DFT results

Q: What does r²SCAN give for the (10$\bar{1}$0) surface of β-Mn$_{3}$Al$_{9}$Si (terminated by 2 Al, with 2 Al and Mn beneath)?
A: The surface energy is 1.38 J/m2.

Q: What does GGA-PBEsol give for the (10-10) surface of ReB3 (P-6m2)?
A: The surface energy is 3.29 J/m2.

Task: estimate the EAM (force field) result for the (11-20) surface of Pt2AuCu (P63/mmc) (4.1 Å film).
Answer: surface energy 2.12 J/m2

Q: What does r²SCAN give for the (11$\bar{2}$0) surface of Hf$_{6}$PtAl$_{2}$ (P$\bar{6}$2m, no. 189)?
A: The surface energy is 2.12 J/m2.